Simulation summary

Within r2SCAN+rVV10, Laves phase KBi₂ is found to have a potassium phonon band centre of 92 1/cm and a bismuth phonon band centre of 57 1/cm.
Within r2SCAN meta-GGA, Ti₅VIr₆ (space group Immm) is found to have a 3d-projected local density of states at the Fermi level per eV per titanium atom of 0.51, a 3d-projected local density of states at the Fermi level per eV per vanadium atom of 0.51 and a 5d-projected local density of states at the Fermi level per eV per iridium atom of 0.17.
The (001) face of ZrSe₃ (space group P2₁/m) (terminated by 2 Se over Zr, from the bulk band edges) was studied in r2SCAN+rVV10, where its surface IP equals 5.60 eV.
Ba2BiGaO5 (space group P21) was studied in r2SCAN+U, where its calculated smallest direct gap equals 3.19 eV.
HfIn (space group P2/m) was studied in r2SCAN meta-GGA, where its Hf 5d PDOS per atom integrated over occupied states equals 3.1, its normalized first moment of the occupied Hf 5d projected density of states about EF equals -1.76 eV, its In 5s PDOS per atom integrated over occupied states equals 1.0, its normalized first moment of the occupied In 5s projected density of states about EF equals -6.38 eV, its In 5p PDOS per atom integrated over occupied states equals 2.2 and its normalized first moment of the occupied In 5p projected density of states about EF equals -3.22 eV.
Within HSE06+BSE, KRhO₂ (space group R3m) is found to have an EX (lowest bright state) of 3.085 eV.
RbLa₂CuSe₃S (space group Cmcm) was studied in r2SCAN+rVV10, where its Rb 4p PDOS per atom integrated over occupied states equals 6.0, its centroid of the occupied Rb 4p PDOS (E_VBM = 0) equals -10.56 eV, its La 5d PDOS per atom integrated over occupied states equals 1.8, its La 4f PDOS per atom integrated over occupied states equals 0.2, its centroid of the occupied La 4f PDOS (E_VBM = 0) equals -1.43 eV and its Cu 3d PDOS per atom integrated over occupied states equals 9.8.
BaSiO₃ (space group P2₁2₁2₁) (at 3 GPa) was studied in r2SCAN meta-GGA, where its hole effective mass (harmonic mean over directions) equals 6.566 m_e.